| compound | symmetry | system | theory | result | observed |
|---|---|---|---|---|---|
| hexagonal Mn5Si3 | P63/mcm | - | r²SCAN | C_V at 50 K 24.0 J/(mol K); C_V at 100 K 84.0 J/(mol K); C_V at 200 K 150.4 J/(mol K); C_V at 298 K 174.4 J/(mol K); C_V at 600 K 192.8 J/(mol K); C_V at 1000 K 196.8 J/(mol K) | heat capacity 195.49 J/(mol K) (298.15 K) |
| orthorhombic TaMoSi | Pnma, No. 62 | - | PBEsol+DMFT | γ 5.805 mJ/(mol K²) | - |
| orthorhombic MgPt2Al5 | Immm, No. 71 | - | r²SCAN | convex hull distance ΔE_hull 89 meV per atom; energy of cohesion 4.55 eV per atom; density of states at the Fermi level 0.33 per eV per atom; γ_bare 6.16 mJ/(mol K²); crystal density 6.66 g/cm^3; ΔH_f (incl. SOC) -0.668 eV per atom | - |
| (010)-oriented orthorhombic Sc3CoCu2 surface | Cmmm, No. 65 | 20.2 Å thin film | PBEsol+DMFT | γ 11.712 mJ/(mol K²) | - |
| MgIn2O4 | P4122 | - | r²SCAN | C_V at 50 K 18.9 J/(mol K); C_V at 100 K 51.8 J/(mol K); C_V at 200 K 107.1 J/(mol K); C_V at 298 K 135.8 J/(mol K); C_V at 600 K 163.1 J/(mol K); C_V at 1000 K 170.1 J/(mol K) | - |
| hexagonal V4ZnGaN2 | P-6m2, No. 187 | - | r²SCAN | convex hull distance ΔE_hull 36 meV per atom; energy of cohesion 4.88 eV per atom; density of states at the Fermi level 0.49 per eV per atom; γ_bare 9.28 mJ/(mol K²); crystal density 6.56 g/cm^3 | - |
| thiospinel ZnCo2S4 | - | - | r²SCAN | phonon entropy at 50 K 6.3 J/(mol K); phonon entropy at 100 K 32.2 J/(mol K); phonon entropy at 200 K 98.0 J/(mol K); phonon entropy at 298 K 153.3 J/(mol K); phonon entropy at 600 K 265.3 J/(mol K); phonon entropy at 1000 K 352.1 J/(mol K) | - |
| cubic Sc3AlIr4 | Im-3m, No. 229 | - | GGA-PBEsol | average linear thermal expansion coefficient at room temperature 7.692 10⁻⁶/K; mean Gruneisen parameter ⟨γ⟩ (300 K) 1.849; constant-pressure heat capacity at room temperature 186.72 J/(mol K); entropy at 298.15 K 241.68 J/(mol K) | - |